potassium bismuthate (No. 201), neutral K-site vacancy (3-fold site), 60-atom supercell, referenced to the pure elements by HSE06 (remark: doubtful: it includes the strain energy of another functional's geometry) -> defect formation energy 5.3 eV
Ca6FeN5 (No. 193), neutral Cu interstitial, 24-atom supercell, referenced to the pure elements by PBEsol -> defect formation energy 1.5 eV